Calculated properties

Compound & Space group & System & Functional & Remark & E_form [eV] \\
\hline
Al12Nb3Ta & No. 10 & neutral aluminum vacancy (site 2 of 6), 32-atom cell, from the pure elements & MACE-MPA-0 (machine-learned potential) & - & 2.2 \\
ZnHg6Se3Te4 & No. 8 & neutral selenium self-interstitial, 42-atom cell, from the pure elements & PBEsol & - & 0.9 \\
La2NiCdSb4 & P-4m2 & neutral Ni-on-Sb antisite (site 2 of 3), 32-atom cell, from the pure elements & r2SCAN & - & 1.6 \\
Al7InAs7Sb & No. 8 & neutral arsenic vacancy (site 7 of 7), 48-atom cell, from the pure elements & HSE06 & doubtful: it includes the strain energy of another functional's geometry & 4.7 \\
BaMnPtO6 & P312 & neutral Ba vacancy, 54-atom cell, from the pure elements & PBEsol & - & 8.9 \\
Al3Ga3In2Sb8 & No. 1 & neutral gallium-on-indium antisite (site 1 of 2), 32-atom cell, from the pure elements & PBEsol & - & -0.1 \\
Ta2Hf2Se7Te & No. 6 & neutral selenium vacancy (site 3 of 7), 24-atom cell, from the pure elements & r2SCAN-L & doubtful: it includes the strain energy of another functional's geometry & 2.2 \\
CdMgTe2 & No. 122 & neutral cadmium vacancy, Cd-rich & r2SCAN+rVV10 & - & 3.4 \\
TaP & I41md & neutral N interstitial, 36-atom cell, P-rich & PBEsol & - & 1.4 \\
ZnCN2 & I-42d & neutral C vacancy, C-rich & r2SCAN & - & 3.2 \\
HgB2SnO6 & No. 148 & neutral boron vacancy, 40-atom cell, from the pure elements & HSE06 & doubtful: it includes the strain energy of another functional's geometry & 11.4 \\
CuIrBa2 & No. 160 & neutral iridium vacancy, 28-atom cell, from the pure elements & optB88-vdW & doubtful: it includes the strain energy of another functional's geometry & 1.2 \\
Ni2PdWGe2 & No. 99 & neutral germanium-on-palladium antisite, 24-atom cell, from the pure elements & HSE06 & doubtful: it includes the strain energy of another functional's geometry & 1.5 \\
Sr5B3O9F & No. 62 & neutral strontium vacancy, site 8d at 0.03 0.61 0.25, Sr-rich & r2SCAN & - & 9.6 \\
CuScSi & No. 189 & neutral scandium vacancy, Sc-rich & r2SCAN & - & 3.6 \\
Fe14CoGe & Cmmm & neutral Fe vacancy (site 1 of 6), 32-atom cell, from the pure elements & r2SCAN & - & 2.3 \\
In8P6AsSb & No. 6 & neutral phosphorus vacancy (site 6 of 6), 32-atom cell, from the pure elements & PET-OMat-S (machine-learned potential) & - & 2.0 \\
NbCrSr2O6 & No. 12 & neutral strontium vacancy, 30-atom cell, from the pure elements & HSE06 & not the ground state; doubtful: it includes the strain energy of another functional's geometry & 8.6 \\
HfNi2Pt & P4/mmm & neutral Ni vacancy, Ni-rich & r2SCAN & - & 1.6 \\
Pt2Sc2O7 & Fd-3m & neutral Sc vacancy, Sc-rich & r2SCAN & - & 11.9 \\
beta-dizinc pyrophosphate & No. 12 & neutral oxygen vacancy, site 2c at 0 0 0.5, O-rich & r2SCAN & - & 3.9 \\
dinickel orthosilicate olivine & - & neutral nickel vacancy, site 4a at 0 0 0, Ni-rich & r2SCAN+U & - & 4.7 \\
CuPdSc2 & No. 123 & neutral scandium-on-copper antisite, 32-atom cell, from the pure elements & r2SCAN & - & 1.6 \\
In2BiSbTe4 & P2/m & neutral Te vacancy (next to 1 Bi, 3 In and 2 Sb), 32-atom cell, from the pure elements & r2SCAN-L & doubtful: it includes the strain energy of another functional's geometry & 0.8 \\